Computed values

- Ru7Co (Fm-3m), +0.8% biaxial strain in the (001) plane: r2SCAN meta-GGA ρ_calc 11.97 g/cm³, mean distance to the closest neighbouring atom 2.652 Å, minimum first-shell coordination distance d_min of Ru 2.652 Å, first-shell Ru bond distance (max.) 2.672 Å, (001) out-of-plane strain -0.690 %
- melt-quenched amorphous Si–B–O–N (28.3 at.% Si, 12.7 at.% B, 26 at.% O and 33.1 at.% N): r2SCAN+rVV10 (remark: a learned potential made the glass) volumetric mass density 2.542 g/cm³, Young's modulus 145 GPa, average coordination number of the cations 3.68, average bond length 1.630 Å, formation energy per atom -1.71 eV/atom
- melt-quenched amorphous GeSbSeS (atomic ratio Ge:Sb:Se:S = 16:48:29:7): r2SCAN+rVV10 (remark: a learned potential made the glass) volumetric mass density 5.236 g/cm³, Young's modulus 23.875 GPa, average coordination number 2.870, average bond length 2.662 Å, formation energy per atom -0.047 eV/atom
- YAuGe (Cmcm): r2SCAN meta-GGA ρ_calc 9.303 g/cm³, mean distance to the closest neighbouring atom 2.737 Å, mean separation ⟨d⟩ between yttrium and its 12 closest neighbors 3.180 Å
- CsIBr6 (R-3m): r2SCAN meta-GGA ρ_calc 4.018 g/cm³, mean distance to the closest neighbouring atom 2.820 Å, a 10.71 Å, c-axis lattice parameter 9.231 Å, d_avg (Br site to first-shell neighbours) 2.690 Å
- Fe9ZnSi2 (I4/mmm): r2SCAN meta-GGA ρ_calc 7.48 g/cm³
- melt-quenched amorphous Ga25Zn9.4W4.7O60.9: r2SCAN+rVV10 (remark: a learned potential made the glass) volumetric mass density 5.482 g/cm³, Young's modulus 87.095 GPa, average coordination number of the cations 4.547, average bond length 1.901 Å, formation energy per atom -1.958 eV/atom
- Ga27Sb26N (P1): HSE06 hybrid DFT ρ_calc 5.57 g/cm³, ΔE vs. competing phases 46 meV/atom
- Zr2Ru3Sn (P-3m1): r2SCAN meta-GGA ρ_calc 9.898 g/cm³, mean distance to the closest neighbouring atom 2.775 Å, a 4.567 Å, c-axis lattice parameter 5.614 Å, mean Zr-site bond distance (CN = 8) 2.794 Å
- Li2MgGeO4 (Pmn21), no spin: r2SCAN+U ρ_calc 3.38 g/cm³
- Li3Cd28VSe32 (P-43m): r2SCAN+rVV10 ρ_calc 5.38 g/cm³, ΔE vs. competing phases 33 meV/atom, cohesive energy (E_coh) 2.83 eV/atom
- CaV3O8 (P21/m): r2SCAN+U ρ_calc 3.54 g/cm³, ΔE vs. competing phases 21 meV/atom
- Cu5P2 (Ibam), no spin: r2SCAN+rVV10 ρ_calc 7.36 g/cm³, cohesive energy (E_coh) 4.00 eV/atom, Fermi-level density of states 0.258 per eV per atom
- MgGeTeO6 (P321): r2SCAN+U+rVV10 ρ_calc 5.70 g/cm³
- Mo5SiAs2 (I4/mcm): r2SCAN meta-GGA ρ_calc 9.26 g/cm³, cohesive energy (E_coh) 4.98 eV/atom, Fermi-level density of states 0.987 per eV per atom
- melt-quenched amorphous Si29.3Ca6O64.7: r2SCAN+rVV10 (remark: a learned potential made the glass) density d 2.41 g/cm³